Calculated properties

We ran r2SCAN on ZrPt9Sn2 in P4/mmm and found that its permittivity at 633 nm (ε1) is 21 and its permittivity at 633 nm (ε2) is 38.

We ran r2SCAN+rVV10 on La6As2Te3S in C2/m (remark: metallic, and in good metals electrons carry most of the heat) and found that its bulk over shear modulus is 1.82, its longitudinal sound speed is 4.31 km/s, its transverse sound speed is 2.43 km/s, its mean sound speed is 2.70 km/s, its Debye temperature is 256 K and its minimum lattice thermal conductivity is 0.52 W/(m K).

When Cu2ZrTe3 in Imm2 is calculated with r2SCAN+SOC (remark: doubtful: it includes the strain energy of another functional's geometry), the formation energy is -0.38 eV per atom.

We ran r2SCAN on MgMo2O4 in I-4m2 and found that its calculated band gap is 0.77 eV.

When the (1 0 0) facet of LaCu2GaSn in P4/nmm (10.9 Å film) is calculated with r2SCAN, the mean distance to the nearest neighbour is 2.660 Å, the distance between the film's outermost nuclei is 9.308 Å and the shortest distance between two atoms is 2.441 Å.

We ran r2SCAN on Rh(NO2)3 in R3 and found that its volume is 11.6 Å³ per atom.

When HfAu2 in I4/mmm is calculated with r2SCAN, the vibrational free energy (50 K) is 17 meV/atom, the vibrational free energy (100 K) is 10 meV/atom, the vibrational free energy (200 K) is -19 meV/atom, the vibrational free energy (298 K) is -60 meV/atom, the vibrational free energy (600 K) is -230 meV/atom and the vibrational free energy (1000 K) is -517 meV/atom.

We ran r2SCAN on double perovskite Sr2CaReO6 and found that its states at the Fermi level is 0.12 per eV per atom.

We ran r2SCAN + spin-orbit coupling on free holes in MgZnSe2 in I-42d and found that its Seebeck coefficient at 900 K (doping 1e+18 per cm³) is 717 μV/K, its Seebeck coefficient at 900 K (doping 1e+19 per cm³) is 519 μV/K, its Seebeck coefficient at 900 K (doping 1e+20 per cm³) is 325 μV/K and its Seebeck coefficient at 900 K (doping 1e+21 per cm³) is 154 μV/K.

We ran r2SCAN on Y4CoGa in C2/c and found that its states at the Fermi level is 0.65 per eV per atom.

When HfTi3MoS10 in P3m1 (on the lattice of HfTi3MoSe10) is calculated with PBEsol+DMFT, the largest lasting moment of a d shell in the paramagnet is 0.423 μB, the largest instantaneous moment of a d shell is 1.914 μB and the mass enhancement of the quasiparticles is 1.391.

We ran r2SCAN on V2Co2Zn in P4/mbm and found that its wavelength (dip in reflectance) is 440 nm and its reflectance (dip in reflectance) is 59 %.

When Co2Al5 in P63/mmc is calculated with LAK, the spin moment of Co is 0.00 μB.

We ran r2SCAN+rVV10 on Ba2PdCuBi2 in P-6m2 and found that its absorption of a small sphere in water (400 to 700 nm) is 19 μm²/μm³ and its absorption of a small sphere in water (700 to 1350 nm) is 7.3 μm²/μm³.

When ScAg2Zn10 in Fmmm is calculated with r2SCAN, the resistivity times mean free path along worst axis is 12.0 ×10⁻¹⁶ Ω m².

We ran r2SCAN on La2NiHfS5 in Cmc21 and found that its field gradient Vzz (Ni) is -3.16 ×10²¹ V/m², its field gradient's asymmetry (Ni) is 0.53, its quadrupole coupling size (Ni) is 12.4 MHz, its highest NQR line (Ni) is 6.46 MHz, its field gradient Vzz (Hf) is -16.0 ×10²¹ V/m² and its field gradient's asymmetry (Hf) is 0.74.

When Hg3BeS4 in I-42m is calculated with HSE06, the calculated least direct gap is 1.38 eV, the calculated band gap with spin-orbit coupling is 1.37 eV and the calculated least direct gap with spin-orbit coupling is 1.37 eV.

When TiV2Rh5 in Pbam is calculated with r2SCAN, the formation energy is -0.51 eV per atom.

When CdTl4P4S in R3m is calculated with HISS, the calculated smallest direct gap is 0.241 eV.

We ran r2SCAN on BaPd2Zn9 in I41/amd and found that its field gradient Vzz (Ba) is 0.28 ×10²¹ V/m², its field gradient's asymmetry (Ba) is 0.00, its quadrupole coupling size (Ba) is 1.59 MHz, its highest NQR line (Ba) is 0.793 MHz, its field gradient Vzz (Pd) is 4.94 ×10²¹ V/m² and its field gradient's asymmetry (Pd) is 0.42.

We ran r2SCAN on the (2 1 1) facet of MgNb2Si2 in P4/mbm and found that its surface energy is 1.95 J/m².

We ran r2SCAN with HSE06 band edges on a missing Zn atom in CdZn3O4 in Pmn21 (site 4b at 0.25 0.34 0.5, in the growth that favours it most) and found that its formation energy with Fermi level in mid gap is 4.16 eV.

When BaCaSi in P4/nmm (at 300 K) is calculated with r2SCAN, the cubic forces at classical thermal displacements percent of harmonic is 18, the four phonon percent of heat carrying phonons scattering is 17 and the tunnelling percent of conductivity is 3.

When Ca3YSn12 in P4/mmm is calculated with r2SCAN, the mean Bader charge (Ca) is 1.33 e, the mean Bader charge (Y) is 1.56 e and the mean Bader charge (Sn) is -0.46 e.